formula & symmetry & case & functional & remark & result \\
\hline
Sr$_{2}$FeCrO$_{6}$ & P1, #1 & - & r2SCAN+U & - & principal EFG component V$_{zz}$ at the Fe site 3.05 ×10²¹ V/m²; Fe quadrupolar asymmetry parameter η$_{Q}$ 0.17; principal EFG component V$_{zz}$ at the Cr site 5.13 ×10²¹ V/m²; Cr quadrupolar asymmetry parameter η$_{Q}$ 0.20; magnitude of the Cr quadrupole coupling constant 18.6 MHz; highest zero-field quadrupole resonance frequency of the Cr nuclei 9.36 MHz \\
Cs$_{2}$HfBi$_{2}$ & Ibam, #72 & - & r2SCAN+rVV10 shifted to the HSE06 gap & - & calculated blueshift of the absorption onset from the bandgap 0.30 eV; direct absorption edge (α = 10 μm⁻¹) 1.26 eV; direct contribution to the absorption coefficient at 589 nm 16 per μm; ideal solar conversion efficiency of a 0.5 micron thick PV cell without phonon-assisted absorption 17.5 % \\
Nb4GaC3 & P63/mmc & - & TM & doubtful: it includes the strain energy of another functional's geometry & E$_{form}$ -0.70 eV atom⁻¹ \\
CaZn$_{3}$Al$_{4}$ & P4/mmm, #123 & - & r2SCAN & - & resistivity–mean free path product along the worst axis 28.3 ×10⁻¹⁶ Ω m² \\
BaLaH2OF & P4/nmm & - & r2SCAN+rVV10 & - & G 34 GPa; Young's modulus E 86 GPa \\
Sr$_{5}$N$_{2}$Se$_{2}$ & C2/m, #12 & - & r2SCAN+rVV10 shifted to the HSE06 gap & - & calculated blueshift of the absorption onset from the bandgap 0.42 eV; direct absorption edge (α = 10 μm⁻¹) 2.80 eV; direct contribution to the absorption coefficient at 589 nm 2.3 per μm; ideal solar conversion efficiency of a 0.5 micron thick PV cell without phonon-assisted absorption 18.1 % \\
CdPtGeO$_{5}$ & C2/c, #15 & Pt on the Cd site, Δμ from equilibrium with the host's decomposition products & r2SCAN with HSE06 band edges & further charges may be stable & E$_{form}$ (E$_{F}$ at midgap) 2.43 eV \\
C10H12O4N2 & P-1 & - & r2SCAN+rVV10 & - & stiffness matrix element C$_{24}$ -45.3 GPa; stiffness matrix element C$_{25}$ 7.2 GPa; stiffness matrix element C$_{26}$ -8.1 GPa; stiffness matrix element C$_{34}$ -20.1 GPa; stiffness matrix element C$_{35}$ -0.2 GPa; stiffness matrix element C$_{36}$ -2.5 GPa \\
Mg$_{2}$ScIn & P4/mmm, #123 & - & LDA & - & lowest optical phonon frequency at Γ (imaginary shown as negative) 145.5 cm-1 \\
ordered Zr$_{0.5}$Ti$_{0.5}$Pt$_{3}$ & P4/mmm, #123 & - & r2SCAN & - & unscreened free-electron (Drude) plasma energy 2.09 eV; smallest principal Drude plasma energy ħω_p 2.03 eV; energy of the lowest plasmon mode 12.35 eV; solar absorptivity of the opaque material 42 %; T$_{lum}$ (film thickness 10 nm) 9 %; hyperbolic spectral bandwidth Δ(ħω) 0.00 eV \\
sinoite (Si$_{2}$ON$_{2}$) & - & substitutional B impurity at the N site & r2SCAN with HSE06 band edges & further charges may be stable & number of singly occupied orbitals in the -2 charge state 0.00 \\
Cu$_{3}$Ag & P4/mmm, #123 & dilute limit of Si doping & r2SCAN & it replaces Cu & enthalpy of solution at saturation 0.05 eV; solute-induced volume change 0.7 Å³ per solute atom \\
CeCo12B6 & R-3m & - & r2SCAN & - & average partial charge on cerium by Bader partitioning 1.66 e; average partial charge on cobalt by Bader partitioning 0.05 e; average partial charge on boron by Bader partitioning -0.38 e \\
Cd$_{2}$ZnS$_{2}$Te & P3m1, #156 & -0.75% strain applied along the [1$\bar{1}$00] axis & LDA & - & average volume per atom 24.5 Å3/atom \\
Ba$_{3}$Zn & Cmcm, #63 & - & r2SCAN+rVV10 & - & principal EFG component V$_{zz}$ at the Zn site -1.94 ×10²¹ V/m²; Zn quadrupolar asymmetry parameter η$_{Q}$ 0.62; magnitude of the Zn quadrupole coupling constant 5.72 MHz; highest zero-field quadrupole resonance frequency of the Zn nuclei 1.61 MHz \\
Y$_{3}$NiLiCuAl$_{3}$ & P$\bar{6}$2c, #190 & +2.4% biaxial strain parallel to (0001), zero out-of-plane strain & PBEsol & - & DOS within ~0.4 eV of E$_{F}$ 0.811 states/eV per atom; strain energy 10.31 meV per atom; ⟨σ$_{∥}$⟩ (tension positive) 3.532 GPa \\
Sr$_{7}$Bi$_{3}$N$_{2}$ & Cmmm, #65 & - & r2SCAN+rVV10 & - & principal EFG component V$_{zz}$ at the N site -0.96 ×10²¹ V/m²; N quadrupolar asymmetry parameter η$_{Q}$ 0.43; magnitude of the N quadrupole coupling constant 0.473 MHz; highest zero-field quadrupole resonance frequency of the N nuclei 0.406 MHz \\
Ag$_{2}$HgSbTe$_{4}$ & I$\bar{4}$2m, #121 & - & r2SCAN & - & DOS within ~0.2 eV of E$_{F}$ 0.423 states/eV per atom \\
CaHfRh$_{4}$Si$_{4}$ & P4/mmm, #123 & - & r2SCAN & - & principal EFG component V$_{zz}$ at the Ca site -1.91 ×10²¹ V/m²; Ca quadrupolar asymmetry parameter η$_{Q}$ 0.00; magnitude of the Ca quadrupole coupling constant 1.89 MHz; highest zero-field quadrupole resonance frequency of the Ca nuclei 0.404 MHz; principal EFG component V$_{zz}$ at the Hf site -6.52 ×10²¹ V/m²; Hf quadrupolar asymmetry parameter η$_{Q}$ 0.00 \\
Y$_{5}$CuIn$_{4}$ & P4/mmm, #123 & (110) slab, 9.9 Å thick layer & HSE06 & doubtful: it includes the strain energy of another functional's geometry & specific surface energy 0.95 J/m² \\
Pb$_{3}$SI$_{3}$Br & P2$_{1}$/m, #11 & - & r2SCAN+rVV10 & - & stiffness matrix element C$_{11}$ 34.1 GPa; stiffness matrix element C$_{12}$ 19.3 GPa; stiffness matrix element C$_{13}$ 15.3 GPa; stiffness matrix element C$_{22}$ 37.6 GPa; stiffness matrix element C$_{23}$ 17.7 GPa; stiffness matrix element C$_{33}$ 31.1 GPa \\
NaTiVTe$_{4}$ & P1, #1 & - & r2SCAN+rVV10 & - & DOS at E$_{F}$ with SOC 0.34 per eV per atom \\
CsAg$_{4}$GaSnAs$_{4}$Se$_{12}$ & I$\bar{4}$, #82 & - & r2SCAN+rVV10 & - & average volume per atom 27.5 Å3/atom \\
tetragonal MoO$_{2}$(101)/hexagonal CaP(10$\bar{1}$0) stack & - & - & r2SCAN+rVV10 & this method failed a lab check: work of separation & separation work 2.08 J/m² \\